| compound | space group | theory | remark | result |
|---|---|---|---|---|
| Cd2SSe | P3m1 | PET-OMat-S (machine-learned potential) | - | volume of the conventional unit cell 447.9 Å³; number of formula units Z 4; volume per atom 27.99 Å³ |
| Ta2Zn4N | P3 | r²SCAN | - | cell volume V 892.1 Å³; number of atoms in the cell 63 |
| SrAlAsS | P3m1 | HSE06 | - | unit cell volume (Z = 1) 102.3 Å³ |
| SnZnO2 | Pm | GGA-PBEsol | - | unit-cell volume (Z = 2) 118.7 Å³ |
| LaPdBeN | P4/nmm | r²SCAN | - | unit cell volume 121.9 Å³; number of atoms in the cell 8 |
| ordered In0.5Sc0.5N | P-6m2 | GGA-PBEsol | - | unit cell volume (4 atoms) 55.59 Å³; volume per atom 13.90 Å³ |
| Ba2Zn2BiSbF2 | P4mm | PET-MAD-S 1.6 (machine-learned potential) | - | unit cell volume (8 atoms) 196.8 Å³ |
| V9Ga8Al4 | C2/m | GGA-PBE | - | unit cell volume (Z = 2) 652.7 Å³; volume per atom 15.54 Å³ |
| TiAg2 | P4/nmm | vdW-DF-C09 | - | unit cell volume (Z = 2) 99.57 Å³; volume per atom 16.60 Å³ |
| RuCoSi4 | P4/mmm | SevenNet-l3i5 (machine-learned potential) | doubtful: it relaxed to a cell whose proportions differ from the given one's by over 8% | conventional cell volume 83.14 Å³; number of formula units Z 1 |
| CdMgSeTe | I2_12_12_1 | r2SCAN+D3(BJ)-ATM | - | volume of the unit cell 486.9 Å³; number of formula units Z 4 |
| W2RuPt | P4/mmm | HSE06 | - | cell volume (Z = 1) 59.09 Å³ |
| LiHS | Ama2 | PET-OMAD-S (machine-learned potential) | - | unit cell volume 181.3 Å³; number of formula units Z 4 |
| BaZnGeF6 | P21/m | r2SCAN+rVV10 | - | unit cell volume 263.2 Å³; number of atoms in the cell 18; volume per atom 14.62 Å³ |
| Fe (iron) | Fm-3m | r2SCAN+rVV10 | doubtful | unit cell volume (4 atoms) 39.47 Å³ |
| cubic vacancy-ordered double perovskite rubidium hexaiodotellurate | - | HSE06+D3 | - | conventional cell volume (Z = 4) 1473 Å³ |
| Ta4Mo | I4/m | PET-OMAD-S (machine-learned potential) | - | cell volume 171.5 Å³; number of atoms in the cell 10 |
| Zr2Ni12Si7 | P-3 | r²SCAN | - | unit cell volume 256.6 Å³; number of atoms in the cell 21; volume per atom 12.22 Å³ |
| Cu2CdSiTe4 | Aem2 | GGA-PBEsol | - | unit cell volume (32 atoms) 876.9 Å³ |
| LiAu4F5 | I4 | r2SCAN+rVV10 | - | volume of the conventional unit cell 257.4 Å³; number of formula units Z 2 |
| KTmAgO2 | P2_1/m | r²SCAN | - | conventional cell volume 1289 Å³; number of atoms in the cell 80 |
| VMnFe4 | F-43m | PET-OMat-S (machine-learned potential) | - | cell volume (Z = 4) 283.1 Å³ |
| ZrGa | P4/mmm | LDA | - | unit cell volume 35.33 Å³; number of formula units Z 1 |
| In4Se5S | Imma | r2SCAN+rVV10 | - | cell volume V 2150 Å³; number of formula units Z 8 |
| AuAsO4 | C2/c | r²SCAN | - | unit-cell volume 368.0 Å³; number of atoms in the cell 24; volume per atom 15.33 Å³ |
| Sc2Rh5Te | Pbam | r²SCAN | - | unit cell volume (Z = 2) 249.3 Å³ |
| SiGe3O8 | P3 | GGA-PBEsol | - | unit cell volume 200.0 Å³; number of formula units Z 1 |
| CuV2Se4 | C2/m | r²SCAN | - | unit cell volume 251.3 Å³; number of atoms in the cell 14; volume per atom 17.95 Å³ |
| SnZnS2 | R-3m | rev-vdW-DF2 | - | volume of the conventional unit cell (hexagonal axes, 24 atoms) 598.8 Å³ |
| rock salt europium selenide | Fm-3m | HSE06 | - | volume of the unit cell 239.8 Å³; number of formula units Z 4; volume per atom 29.98 Å³ |
| pyrite-type palladium diarsenide | - | r2SCAN+rVV10 | - | conventional cell volume (12 atoms) 216.7 Å³; volume per atom 18.06 Å³ |
| Mg4VPAs6 | Cm | GGA-PBEsol | - | volume of the unit cell 588.0 Å³; number of formula units Z 2 |